Simulation summary

alpha-Li3N by r2SCAN (remark: has imaginary modes) -> maximum polar-mode LO frequency ω_LO 745 1/cm
La3N3Pt2Si2 (space group I4/mmm) by r2SCAN -> electronic DOS at the Fermi energy 0.37 per eV per atom
Ca2Sr2Zn (space group I4/mmm) by r2SCAN -> worst-axis resistivity scaling figure of merit ρ_0 × λ 19.2 ×10⁻¹⁶ Ω m², spin polarization P of the electric current -5 %
Ge2Si5Sn7 (space group Imm2), As_Sn defect (site 6 of 7), 1 out of 14 by LDA -> electronic density of states near the Fermi level (within about 0.4 eV) 0.203 states/eV per atom
MnNi6Pt12 (space group R-3) by r2SCAN+SOC -> magnetocrystalline anisotropy constant 0.22 MJ/m³, magneto-crystalline anisotropy energy E_MCA 0.051 meV per magnetic atom, μ₀M_spin 0.59 T
TiW3 (space group Immm) by r2SCAN -> magnetic moment per atom 0.00 μB per atom
CdMgSe5Zn3 (space group R3m) by vdW-DF-cx -> calculated direct band gap 1.012 eV
amorphous Si58Mg42 oxynitride with 26% N by r2SCAN+rVV10 (remark: a learned potential made the glass; this method failed its lab check; its conductivities tend to be low) -> Allen–Feldman thermal conductivity κ_AF at 300 K 1.11 W/m·K, thermal diffusivity α at 300 K 0.505 mm²/s
Ca3SbP (space group R3c) by r2SCAN+rVV10 -> electron effective mass m* 1.40 m0
Al2BaMgPd2 (space group P-3m1) by r2SCAN -> lowest zone-center optical phonon frequency (negative if imaginary) 45.59 1/cm
YAuGe (space group P63mc) by HSE06+SOC -> undoped thermopower at 300 K with ∇T along a -30 μV K⁻¹, undoped thermopower at 600 K with ∇T along a -24 μV K⁻¹, undoped thermopower at 900 K with ∇T along a -11 μV K⁻¹, undoped thermopower at 300 K with ∇T along c -30 μV K⁻¹, undoped thermopower at 600 K with ∇T along c -32 μV K⁻¹, undoped thermopower at 900 K with ∇T along c -31 μV K⁻¹
Se3Y2 (space group Fddd) by HSE06 -> calculated bandgap energy 2.07 eV